r2SCAN+U gives tetragonal Ag3NiNbO5 [P4mm, tetragonal] a net moment of 0.00 μB/atom.
r²SCAN gives a (110) film of TiCo2Si (about 8 Å thick, with Ni for the outermost Co) (remark: doubtful) a net moment of 0.25 μB/atom.